Simulation summary

ThP$_{2}$S$_{6}$ (P4$_{2}$/m) by r²SCAN+rVV10 → unit cell volume 470.9 Å³, number of formula units Z 2